First-principles data

- BaCu2SiSeS3 (P1): DFT (r2SCAN) hole Frohlich coupling 2.33, hole polaron binding 52 meV, hole polaron mass 2.1 m_e, mean longitudinal polar phonon 22 meV